Calculated properties

LaNiSi2 [R-3m] by r²SCAN => volume 18.2 Å³ per atom
Cs3SrHg2F9 [P-3m1] by r²SCAN => volume 20.0 Å³ per atom
La2Mg5Ag5 [Pmmm] by r²SCAN => permittivity at 633 nm (ε1) -12, permittivity at 633 nm (ε2) 12
Y2RuPt3Ga4 [P-4m2] by r²SCAN => states at the Fermi level per eV per atom of its element (Y 4d) 0.64, states at the Fermi level per eV per atom of its element (Ru 4d) 0.50, states at the Fermi level per eV per atom of its element (Pt 5d) 0.20, states at the Fermi level per eV per atom of its element (Ga 4s) 0.044, states at the Fermi level per eV per atom of its element (Ga 4p) 0.37
InAs(110) (F-43m) deposited on SiO2(100) (P41212) by r2SCAN+rVV10 with HSE06 band edges => valence offset (film less substrate) 3.35 eV, conduction offset (film less substrate) -3.91 eV
corundum (Al2O3), O–Cl defect pair (O_i–Cl_O) by HSE (remark: Cl_O–O_i(+5) can rearrange into a lower defect; Cl_O–O_i(+5) has rearranged away from the named sites; Cl_O–O_i(+5) may not be converged; the host may rearrange around O_i(+2)) => binding energy (positive if they attract) (Fermi level at the valence band's top) 0.12 eV
Al1.25Co0.75O3 [R-3c], random solid solution by r²SCAN => mixing energy 22.1 meV/atom, interaction parameter 0.236 eV per shared site, density 4.92 g/cm³, volume above Vegard's law 0.3 %
La4GePTe2 [Cmmm] by r2SCAN+SOC (remark: doubtful: it includes the strain energy of another functional's geometry) => formation energy -1.61 eV per atom